Computed values

LaCu2Hg2 (space group Fmmm, #69)
functional: GGA-PBEsol
volume of the unit cell: 406.2 Å³
number of atoms in the cell: 20
volume per atom: 20.31 Å³

BeZnSTe (space group R3m, #160)
functional: mBEEF
volume of the unit cell (hexagonal axes, Z = 3): 255.1 Å³